Computed values

Compound & Space group & System & Method & Remark & Result \\
\hline
triclinic Ba1 Mn1 S4 Y1 & P-1 & - & r2SCAN & - & energy separation to the next valence band of the same spin 0.05 eV \\
monoclinic Ag1 Ge1 Nb1 O5 & C2/c & p-type conduction & r2SCAN+SOC & The holes are so heavy that they may hop rather than move in bands, which the calculation assumes & Seebeck coefficient (1e+18 cm⁻³ doping, 600 K) 805 μV K⁻¹; Seebeck coefficient (1e+19 cm⁻³ doping, 600 K) 606 μV K⁻¹; Seebeck coefficient (1e+20 cm⁻³ doping, 600 K) 408 μV K⁻¹; Seebeck coefficient (1e+21 cm⁻³ doping, 600 K) 208 μV K⁻¹ \\
triclinic C$_{16}$H$_{16}$BeN$_{2}$O$_{3}$ & P-1 & - & r2SCAN+rVV10 & - & m$_{e}$* 4.40 mₑ \\
Ni3Zn2Ga & P-3m1 & - & r2SCAN & - & Ga 4p PDOS per atom integrated over occupied states 3.0; occupied Ga 4p band center relative to the Fermi level -4.32 eV \\